First-principles data

r2SCAN run on ZrCuSiP (space group P4/nmm) finished: ε_2 at 3 eV excluding the intraband (Drude) term = 15, ε_2 at 5 eV excluding the intraband (Drude) term = 14
r2SCAN run on zirconium cobalt boride (ZrCo3B2) (space group R-3m) finished: ε_2 at 3 eV excluding the intraband (Drude) term = 14, ε_2 at 5 eV excluding the intraband (Drude) term = 10
r2SCAN run on CaAu6Zn2 intermetallic (space group P6/mmm) finished: ε_2 at 3 eV excluding the intraband (Drude) term = 6.0, ε_2 at 5 eV excluding the intraband (Drude) term = 4.0
r2SCAN run on calcium rhodium gallium silicide (CaRh3GaSi) (space group P-6m2) finished: ε_2 at 3 eV excluding the intraband (Drude) term = 7.5, ε_2 at 5 eV excluding the intraband (Drude) term = 5.3
r2SCAN run on Li6CdIn (space group Amm2) finished: ε_2 at 3 eV excluding the intraband (Drude) term = 5.4, ε_2 at 5 eV excluding the intraband (Drude) term = 3.0
r2SCAN run on Hf2Pd4In3 intermetallic (space group P-3m1) finished: ε_2 at 0.5 eV excluding the intraband (Drude) term = 44, ε_2 at 0.75 eV excluding the intraband (Drude) term = 35, ε_2 at 1 eV excluding the intraband (Drude) term = 39, ε_2 at 1.25 eV excluding the intraband (Drude) term = 31, ε_2 at 1.5 eV excluding the intraband (Drude) term = 19, ε_2 at 2 eV excluding the intraband (Drude) term = 14
r2SCAN run on magnesium ruthenium phosphide (MgRu6P4) (space group P-6m2) finished: ε_2 at 0.5 eV excluding the intraband (Drude) term = 39, ε_2 at 0.75 eV excluding the intraband (Drude) term = 43, ε_2 at 1 eV excluding the intraband (Drude) term = 35, ε_2 at 1.25 eV excluding the intraband (Drude) term = 35, ε_2 at 1.5 eV excluding the intraband (Drude) term = 29, ε_2 at 2 eV excluding the intraband (Drude) term = 24
r2SCAN run on MgHf4Zr5 intermetallic (space group P4/mmm) finished: ε_2 at 3 eV excluding the intraband (Drude) term = 13, ε_2 at 5 eV excluding the intraband (Drude) term = 8.6
r2SCAN run on Ti2Ni2Ga intermetallic (space group P42/mnm) finished: ε_2 at 0.5 eV excluding the intraband (Drude) term = 54, ε_2 at 0.75 eV excluding the intraband (Drude) term = 45, ε_2 at 1 eV excluding the intraband (Drude) term = 41, ε_2 at 1.25 eV excluding the intraband (Drude) term = 36, ε_2 at 1.5 eV excluding the intraband (Drude) term = 31, ε_2 at 2 eV excluding the intraband (Drude) term = 30
r2SCAN run on ZrPd6Pt2 intermetallic (space group C2/m) finished: ε_2 at 0.5 eV excluding the intraband (Drude) term = 97, ε_2 at 0.75 eV excluding the intraband (Drude) term = 67, ε_2 at 1 eV excluding the intraband (Drude) term = 52, ε_2 at 1.25 eV excluding the intraband (Drude) term = 45, ε_2 at 1.5 eV excluding the intraband (Drude) term = 39, ε_2 at 2 eV excluding the intraband (Drude) term = 22
r2SCAN run on ScZnGaSn intermetallic (space group Pmmm) finished: ε_2 at 3 eV excluding the intraband (Drude) term = 12, ε_2 at 5 eV excluding the intraband (Drude) term = 9.1
r2SCAN run on Y3Ir2Pd intermetallic (space group Cmmm) finished: ε_2 at 3 eV excluding the intraband (Drude) term = 8.3, ε_2 at 5 eV excluding the intraband (Drude) term = 12
r2SCAN run on Ba3In11 intermetallic (space group Immm) finished: ε_2 at 3 eV excluding the intraband (Drude) term = 12, ε_2 at 5 eV excluding the intraband (Drude) term = 3.7
r2SCAN run on lanthanum tantalum platinum silicide (La2TaPt3Si4) (space group P-4m2) finished: ε_2 at 3 eV excluding the intraband (Drude) term = 12, ε_2 at 5 eV excluding the intraband (Drude) term = 9.3
r2SCAN run on gold zinc antimonide (Au6ZnSb) (space group P4/mmm) finished: ε_2 at 0.5 eV excluding the intraband (Drude) term = 86, ε_2 at 0.75 eV excluding the intraband (Drude) term = 64, ε_2 at 1 eV excluding the intraband (Drude) term = 51, ε_2 at 1.25 eV excluding the intraband (Drude) term = 36, ε_2 at 1.5 eV excluding the intraband (Drude) term = 27, ε_2 at 2 eV excluding the intraband (Drude) term = 15
r2SCAN run on Mg2Zn15Al2 intermetallic (space group R-3m) finished: ε_2 at 0.5 eV excluding the intraband (Drude) term = 201, ε_2 at 0.75 eV excluding the intraband (Drude) term = 103, ε_2 at 1 eV excluding the intraband (Drude) term = 66, ε_2 at 1.25 eV excluding the intraband (Drude) term = 64, ε_2 at 1.5 eV excluding the intraband (Drude) term = 51, ε_2 at 2 eV excluding the intraband (Drude) term = 40